Simulation summary

Li2SnPoO6 in Pnn2
functional: r²SCAN
volume of the unit cell: 232.6 Å³
number of formula units Z: 2

α-cristobalite germanium oxide in P41212
functional: r²SCAN+rVV10
volume of the unit cell: 167.8 Å³
number of atoms in the cell: 12
volume per atom: 13.98 Å³

Ti8WSn2 in Immm
functional: r²SCAN
volume of the unit cell: 399.1 Å³
number of atoms in the cell: 22
volume per atom: 18.14 Å³

CuCo3Pt2 in P2/m
functional: r²SCAN
volume of the unit cell (Z = 1): 76.74 Å³
volume per atom: 12.79 Å³

silver(I) telluride (Ag2Te) in P63/mmc
functional: GGA-PBEsol
volume of the unit cell (6 atoms): 145.4 Å³
volume per atom: 24.24 Å³

Be2ZnSe3 in Cc
functional: HISS
volume of the unit cell: 449.0 Å³
number of formula units Z: 4
volume per atom: 18.71 Å³

Mo2SSeTe2 in R3m
functional: DFT-LDA
volume of the unit cell (hexagonal axes): 379.8 Å³
number of formula units Z: 3
volume per atom: 21.10 Å³

Pd5AuBi2 in I4/mmm
functional: GGA-PBEsol
volume of the unit cell: 277.4 Å³
number of atoms in the cell: 16

TaNi2Al3 in P4/mmm
functional: HSEsol
volume of the unit cell (6 atoms): 78.20 Å³

In3AlAs2P2 in Cmm2
functional: GGA-PBEsol
volume of the unit cell (16 atoms): 405.0 Å³

Fr3Fe2Br8 in Cm
functional: r²SCAN+U+rVV10
volume of the unit cell: 1001 Å³
number of formula units Z: 2

InB2AlN4 in I-4
functional: HSE
volume of the unit cell: 139.4 Å³
number of atoms in the cell: 16
volume per atom: 8.714 Å³